Calculated properties

Task: estimate the r2SCAN result for the (100) surface of Sc3MgRu2 (space group P4/mmm) (ending in half a plane of Sc over MgRu2).
Answer: work function φ 3.20 eV

Task: estimate the HISS result for VCu2 (1 0 1) (space group I4/mmm) (film thickness 9.8 Å).
Answer: work function φ 4.40 eV